Computed values

Li2MgS2 in P3m1 / HSE06 / computed band gap: 4.21 eV
zinc-blende ZnSe, under an applied pressure of 2 GPa / PBEsol / computed band gap: 1.37 eV; vs experiment: ZnSe (zincblende, F-43m) at ambient pressure: band gap = 2.7 eV (298 K)